V6AgSe8 in R-3 was studied in PBEsol+DMFT, where its Sommerfeld coefficient γ equals 38.49 mJ/(mol K²).
Within r2SCAN, harmonic, CsK8Br in P3m1 (remark: relaxed again to a volume 8% larger than its try's) is found to have an upper bound over lower bound of the lowest forbidden phonon frequency range (DFT-r2SCAN, 1 if there is none) of 1, a r2SCAN ZPE of 10.0 meV per atom and a S_vib(298 K, r2SCAN) of 607 J/(mol K).
Ir2RhPt in Pmm2 was studied in PBEsol+DMFT, where its Sommerfeld coefficient γ equals 10.860 mJ/(mol K²).
Within DFT-r2SCAN, Er2Au in Pnma (remark: 4f levels left out) is found to have an E_above_hull of 0.0 meV per atom, a DOS at the Fermi level of 0.79 per eV per atom, an unenhanced Sommerfeld coefficient γ of 5.61 mJ/(mol K²), a ρ_calc of 11.73 g/cc and a heat of formation with spin-orbit effects included of -0.764 eV/atom.
Mg6Rh2Pt in P-3m1 was studied in DFT-r2SCAN, where its E_above_hull equals 52 meV per atom, its cohesive energy equals 3.46 eV/atom, its DOS at the Fermi level equals 0.23 per eV per atom, its unenhanced Sommerfeld coefficient γ equals 4.86 mJ/(mol K²), its ρ_calc equals 6.06 g/cc and its heat of formation with spin-orbit effects included equals -0.469 eV/atom.
Ir2CoPdSi2 in P3m1 ((0001)-plane biaxial strain: -3%) was studied in PBEsol+DMFT, where its Sommerfeld coefficient γ equals 40.446 mJ/(mol K²).
Ba2Rh3Ir2B4 in Fmmm was studied in DFT-r2SCAN, where its E_above_hull equals 7 meV per atom, its cohesive energy equals 5.96 eV/atom, its DOS at the Fermi level equals 0.41 per eV per atom, its unenhanced Sommerfeld coefficient γ equals 10.6 mJ/(mol K²), its ρ_calc equals 10.07 g/cc and its heat of formation with spin-orbit effects included equals -0.547 eV/atom.
Within DFT-r2SCAN, Pt8Ge in I4/mmm is found to have an E_above_hull of 52 meV per atom, a cohesive energy of 5.57 eV/atom, a DOS at the Fermi level of 1.11 per eV per atom, an unenhanced Sommerfeld coefficient γ of 23.58 mJ/(mol K²), a ρ_calc of 19.82 g/cc and a heat of formation with spin-orbit effects included of -0.078 eV/atom.
Within PBEsol+DMFT, TaTiN in P-3m1 is found to have a Sommerfeld coefficient γ of 2.739 mJ/(mol K²).
AgCrP2S6 in P2/c was studied in r2SCAN+rVV10, where its vib. entropy (50 K) equals 35 J/(mol K), its vib. entropy (100 K) equals 92 J/(mol K), its vib. entropy (200 K) equals 195 J/(mol K), its vib. entropy (298 K) equals 275 J/(mol K), its vib. entropy (600 K) equals 434 J/(mol K) and its vib. entropy (1000 K) equals 557 J/(mol K).
MoSi2 in Cmcm was studied in PBEsol+DMFT, where its Sommerfeld coefficient γ equals 2.841 mJ/(mol K²). In the lab, MoSi2 (I4/mmm) shows a Sommerfeld coefficient of 0.57 mJ/(mol K²) (low-temperature specific heat).
Ca3Ag2In in P4/mmm was studied in DFT-r2SCAN, where its E_above_hull equals 22 meV per atom, its cohesive energy equals 2.78 eV/atom, its DOS at the Fermi level equals 0.58 per eV per atom, its unenhanced Sommerfeld coefficient γ equals 8.16 mJ/(mol K²) and its ρ_calc equals 4.78 g/cc.
SrCoNiP2 in I-4m2 was studied in DFT-r2SCAN, where its E_above_hull equals 6 meV per atom, its cohesive energy equals 4.44 eV/atom, its DOS at the Fermi level equals 0.46 per eV per atom, its unenhanced Sommerfeld coefficient γ equals 5.40 mJ/(mol K²) and its ρ_calc equals 5.33 g/cc.
CuIn5Se8 in P-42m was studied in r2SCAN+rVV10, where its CV at 50 K equals 144 J/(mol K), its CV at 100 K equals 252 J/(mol K), its CV at 200 K equals 318 J/(mol K), its CV at 298 K equals 335 J/(mol K), its CV at 600 K equals 346 J/(mol K) and its CV at 1000 K equals 347 J/(mol K).
AgFe(SeO4)2 in C2/m was studied in r2SCAN+U, where its vib. entropy (50 K) equals 34 J/(mol K), its vib. entropy (100 K) equals 90 J/(mol K), its vib. entropy (200 K) equals 192 J/(mol K), its vib. entropy (298 K) equals 274 J/(mol K), its vib. entropy (600 K) equals 449 J/(mol K) and its vib. entropy (1000 K) equals 593 J/(mol K).
Within DFT-r2SCAN, Ni2Zn11 with Pt on 2 of 4 Ni sites and Bi on 4 of 22 Zn sites (remark: it fails the test of stability) is found to have a reaction volume change ΔV/V0 (elements → compound) of -0.12 %, a ΔfH of -0.0556 eV/atom and an energy relative to the lowest-energy decomposition products of 0.1411 eV/atom.